NaMn2O4 (C2/c) was studied in r2SCAN, where its unit-cell volume (Z = 4) equals 307.4 Å³.

Within MACE-MPA-0 (machine-learned potential), orthorhombic AgIr2Sc3 (No. 65) is found to have a volume of the unit cell (12 atoms) of 212.3 Å³.

Within HSE06, tetragonal MgCa3Se4 (No. 139) is found to have a conventional cell volume of 398.2 Å³ and a number of formula units Z of 2.

Within LDA, SiC3 (P-4m2) is found to have a unit-cell volume of 31.59 Å³ and a number of atoms in the cell of 4.

phenacite-type Ge3N4 was studied in CHGNet 0.3.0+D3(BJ) (machine-learned potential), where its unit cell volume (14 atoms) equals 174.8 Å³ and its volume per atom equals 12.49 Å³.

Within r2SCAN+rVV10, orthorhombic AlMg2NaTe4 (No. 31) is found to have a conventional cell volume of 540.2 Å³ and a number of formula units Z of 2.

Within r2SCAN, fcc Ti is found to have a unit cell volume of 69.37 Å³, a number of atoms in the cell of 4 and a volume per atom of 17.34 Å³.

triclinic Pb4Sb6S13 (No. 1) was studied in r2SCAN+rVV10, where its unit cell volume equals 1141 Å³ and its number of formula units Z equals 2.

Within HSE06+D3, alpha-PbO2-type TiO2 is found to have a unit cell volume of 118.9 Å³ and a number of atoms in the cell of 12.

trigonal ordered MoTe1.5Se0.5 (No. 156) was studied in r2SCAN+rVV10, where its unit-cell volume (6 atoms) equals 145.9 Å³ and its volume per atom equals 24.32 Å³.

Within MACE-MPA-0 (machine-learned potential), orthorhombic NiTa (No. 51) is found to have a volume of the conventional unit cell (Z = 2) of 57.31 Å³.

Within LDA, beta-HgS (No. 216) is found to have a unit-cell volume of 197.7 Å³, a number of formula units Z of 4 and a volume per atom of 24.71 Å³.